First-principles data

Ag4Au5In (space group P4/mmm) by r²SCAN → L* 93, a* coordinate in CIELAB color space -2, b* value 15, C*<sub>ab</sub> 16
HfTiAsP (space group P-3m1, #164) by r²SCAN → L* 75, a* coordinate in CIELAB color space 2, b* value 4, C*<sub>ab</sub> 4
SrMgRh (space group Pnma, #62) by r²SCAN → L* 78, a* coordinate in CIELAB color space 0.00, b* value -1, C*<sub>ab</sub> 1
Sc<sub>2</sub>AgZn<sub>3</sub> (space group Pmm2, #25) by r²SCAN → L* 77, a* coordinate in CIELAB color space 6, b* value 7, C*<sub>ab</sub> 9